Calculations on La₂Mn₂I in P6̄m2 with PBEsol yield a volume of the conventional unit cell (5 atoms) of 122.2 Å³.

Calculations on MgCdS₂ in R3̄m with LDA yield a unit cell volume (hexagonal axes, 12 atoms) of 281.2 Å³.

Calculations on TiTaMoIr in F4̄3m with MS-B86bl yield a unit cell volume (Z = 4) of 249.6 Å³.

With PBE, we obtain for Al3As2Sb in C222 a cell volume of 615.6 Å³ and a number of formula units Z of 4.

With r²SCAN, we obtain for YWB₄ in Pbam a unit-cell volume (24 atoms) of 254.4 Å³.

With rVV10, we obtain for orthorhombic BaI2 in Pnma a unit cell volume of 510.8 Å³ and a number of formula units Z of 4.

Calculations on BaTi₄O₉ in Pmmn with r²SCANh yield a unit-cell volume (28 atoms) of 346.1 Å³ and a volume per atom of 12.36 Å³.

Calculations on La₆BiP₂S₃ in C2/m with r²SCAN+rVV10 yield a conventional cell volume (Z = 2) of 668.6 Å³.

Calculations on MgCu2-type ZrFe₂ with r²SCAN yield a unit-cell volume (Z = 8) of 358.1 Å³.

With r²SCAN, we obtain for Hf₂WO₆ in Cmmm a cell volume V (Z = 4) of 438.5 Å³ and a volume per atom of 12.18 Å³.

With r²SCAN+U, we obtain for NiSeO4·H2O in C2/c a unit cell volume of 373.3 Å³, a number of atoms in the cell of 36 and a volume per atom of 10.37 Å³.

With GFN1-xTB (tight binding), we obtain for B₃AlNP₃ in Amm2 a volume of the conventional unit cell (16 atoms) of 195.5 Å³.